Computed values

Compound  Space group  System  Functional  Remark  Result
AlVO4  I-4  Si on Al's site, in the growth that favours it most  r2SCAN with HSE06 band edges  further charges may be stable  formation energy with Fermi level at valence band top (charge +1) -2.24 eV; formation energy with Fermi level at valence band top (charge 0) 1.47 eV
Ra2NCl  R-3m  -  r2SCAN+rVV10  -  mean Bader charge (Ra) 1.39 e; mean Bader charge (N) -1.92 e; mean Bader charge (Cl) -0.87 e
MgBeSn2P4  I-4  Mg vacancy  DD-RSH-CAM  further charges may be stable  transition level above valence band (+2/+1) 0.53 eV; transition level below conduction band (+2/+1) 1.45 eV; transition level above valence band (+1/0) 0.84 eV; transition level below conduction band (+1/0) 1.14 eV; transition level above valence band (0/-2) 1.17 eV; transition level below conduction band (0/-2) 0.81 eV
ikunolite (Bi4S3)  R-3m  neutral S vacancy (6-fold site), 28-atom cell  HSE12  -  density of states within about 0.4 eV of the Fermi level 0.196 states/eV per atom
MgMn4O8  R-3m  -  r2SCAN+U  -  energy above hull 78 meV/atom; density 4.24 g/cm³
NiLa4  I4/m  -  r2SCAN  -  mean Bader basin volume (La) 33.2 Å³; mean Bader basin volume (Ni) 26.3 Å³
Sc6SiSe5  C2/m  -  r2SCAN  -  volume 20.5 Å³/atom
FrCuF4  P4/mbm  -  r2SCAN  -  formation energy -2.16 eV/atom
Zn2Cd2MgO5  R3m  -  HISS  -  elastic constant C13 91.64 GPa; elastic constant C33 246.6 GPa; elastic constant C44 26.99 GPa; Poisson's ratio (Hill average) 0.374; longitudinal speed of sound in a polycrystal 5.544 km/s; transverse speed of sound in a polycrystal 2.490 km/s
8H-SiC  P63mc  C on Si's site, site 2b at 1/3 2/3 0.38, in the growth that favours it most  r2SCAN with HSE06 band edges  -  formation energy with Fermi level at valence band top (charge +2) 3.75 eV; formation energy with Fermi level at valence band top (charge +1) 3.40 eV; formation energy with Fermi level at valence band top (charge 0) 3.23 eV
Sc2Se3  Immm  -  r2SCAN shifted to the HSE06 gap  -  calculated onset above band gap 0.75 eV; onset of direct absorption at 10 per μm 2.55 eV; direct absorption at 589 nm 0.00 per μm; efficiency of an ideal solar cell 0.5 μm thick by direct absorption 11.0 %
Zn3Hf2Sc  P4/mmm  -  r2SCAN  -  interband ε2 (3 eV) 13; interband ε2 (5 eV) 7.0
Be2TeSe  I-42d  Ni-for-Be substitution (Ni_Be)  r2SCAN with HSE06 band edges  -  emission width at 300 K (hole capture at charge -1) 0.25 eV
SnYbEu  P63/mmc  -  r2SCAN  -  volume 30.1 Å³/atom
Rh5PdTe8  F-43m  -  r2SCAN  -  elastic constant (C11) 114 GPa; elastic constant (C12) 86.7 GPa; elastic constant (C44) 27.9 GPa
ScCu2O4  C2/c  -  r2SCAN  -  bulk over shear modulus 2.42; longitudinal sound speed 7.14 km/s; transverse sound speed 3.68 km/s; mean sound speed 4.12 km/s; Debye temperature 573 K; minimum lattice thermal conductivity 1.8 W/(m K)